First-principles data

LiSc4O5 (I4/m); r2SCAN+rVV10; contrast of the reflectance between polarisations at 633 nm: 17 points